Computed values

| crystal | space group | case | method | remark | result |
|---|---|---|---|---|---|
| Pt2Ni2CuRu3 | Fmmm | -1% biaxial strain in the (001) plane | DFT-HSE06 | - | atomic volume 12.8 Å³ per atom |
| C₇H₃N₂NaO₆ | P3₁21 | - | r2SCAN+rVV10 and r2SCAN | signs depend on the cell's orientation | piezoelectric tensor component e11 0.02 C/m2; piezoelectric tensor component e14 0.04 C/m2 |
| RbDy₂CuSe₄ | Cmcm | - | r2SCAN+rVV10 and r2SCAN | - | electron polaron coupling constant α 1.81; electron-polaron binding energy E_b 41 meV; polaronic electron mass 0.94 m_0; hole polaron coupling constant (Froehlich alpha) 1.72; polaronic binding energy of a hole 39 meV; hole-polaron mass m_pol 0.85 m_0 |
| barium aluminum sulfide | Cccm | - | r2SCAN+rVV10 | - | ω_max 524 cm⁻¹; ⟨ω_ph⟩ 248 cm⁻¹; Debye temperature from the first moment of the phonon density of states 477 K; maximum phonon gap 21 cm⁻¹; energy of zero-point lattice vibrations 46.2 meV atom⁻¹; specific heat capacity at constant volume c_V (T = 298 K) 0.472 kJ/(kg K) |
| C19H14F2O5 | P-1 | - | DFT-HSE06 | - | theoretical smallest direct gap 3.64 eV; theoretical electronic band gap E_g with SOC included 3.63 eV |
| CaV2O5 | Pmmn | - | r2SCAN+U | - | principal EFG component V_zz at the Ca site -2.93 ×10²¹ V/m²; EFG asymmetry parameter η at the Ca site 0.18; Ca NQCC (absolute value) 2.89 MHz; max. NQR freq. (Ca) 0.618 MHz; principal EFG component V_zz at the V site 8.92 ×10²¹ V/m²; EFG asymmetry parameter η at the V site 0.37 |
| Li₆Zr₆HCl₁₈ | P1 | - | r2SCAN and HSE06 | signs depend on the cell's orientation | piezoelectric tensor component e31 0.01 C/m2; piezoelectric tensor component e32 -0.01 C/m2; piezoelectric tensor component e33 -0.02 C/m2; piezoelectric tensor component e34 0.03 C/m2; piezoelectric tensor component e35 -0.04 C/m2; piezoelectric tensor component e36 -0.07 C/m2 |
| Sn3GeO8 | Immm | Dy on Sn's site, site 2a at 0 0 0 | r2SCAN with HSE06 band edges | further charges may be stable | PL band width W(300 K) for electron capture by the 0 state 0.65 eV |
| Mg₂Au₈Ge | Immm | - | DFT-r2SCAN | - | interband ε_2 at 0.5 eV 101; interband ε_2 at 0.75 eV 59; interband ε_2 at 1 eV 36; interband ε_2 at 1.25 eV 25; interband ε_2 at 1.5 eV 26; interband ε_2 at 2 eV 16 |
| Mn₂RuSi | F4̄3m | - | r2SCAN + spin-orbit coupling | - | Ru orbital moment for magnetization along [1 1̄ 1] -0.003 μ_B |
| TiSi₂C₃ | P3m1 | - | PET-OMAD-S+D3(BJ) (machine-learned potential) | - | lowest zone-center optical phonon frequency (negative if imaginary) 119.1 cm⁻¹; Tr(κ_L)/3 at 300 K 123.3 W/(m·K); phonon thermal conductivity perpendicular to the c-axis at 300 K 154.7 W/(m·K); lattice thermal conductivity κ_L along c at 300 K 60.45 W/(m·K); average lattice thermal conductivity of the isotopically pure crystal at 300 K 139.2 W/(m·K) |
| orthorhombic MnSb₂S₄ | - | - | DFT-r2SCAN | - | Weiss temperature -97 K |
| (1 0 0) dilanthanum trisulfide surface | Pnma | - | DFT-r2SCAN | - | surface energy 0.49 J/m2 |
| amorphous La–Pb–Hf–Bi–O (20.1 at.% La, 7.6 at.% Pb, 6.8 at.% Hf, 5.6 at.% Bi and 59.8 at.% O) | - | - | r2SCAN+rVV10 | a learned potential made the glass; this method failed its lab check; its conductivities tend to be low | thermal conductivity (Allen-Feldman, 100 K) 0.336 W/(m·K); thermal conductivity (Allen-Feldman, 150 K) 0.442 W/(m·K); thermal conductivity (Allen-Feldman, 200 K) 0.514 W/(m·K); thermal conductivity (Allen-Feldman, 250 K) 0.561 W/(m·K); thermal conductivity (Allen-Feldman, 400 K) 0.631 W/(m·K); thermal conductivity (Allen-Feldman, 500 K) 0.650 W/(m·K) |
| TlCaBrCl2 | Cmcm | - | r2SCAN+rVV10 shifted to the HSE06 gap | - | direct optical absorption onset E_onset at 1 μm⁻¹ 4.78 eV; theoretical offset of the absorption onset above the band gap 0.04 eV; direct optical absorption onset E_onset at 10 μm⁻¹ 5.45 eV; direct-transition absorption coefficient α(589 nm) 0.00 per μm; theoretical maximum power conversion efficiency of a 0.5 μm thick solar cell from direct absorption 0.0 % |
| La2Y3ScTe6 | P-1 | neutral Sc-on-Y antisite (site 2 of 2), 36-atom cell | DFT-r2SCAN | - | mean density of states in a window of roughly ±0.4 eV centred on E_F 0.706 states/eV per atom |